Computed values

* Sc6MnNi5 (space group Pmma, no. 51): r²SCAN field gradient Vzz (Mn) -0.86 ×10²¹ V/m², field gradient's asymmetry (Mn) 0.41, quadrupole coupling size (Mn) 6.90 MHz, highest NQR line (Mn) 2.01 MHz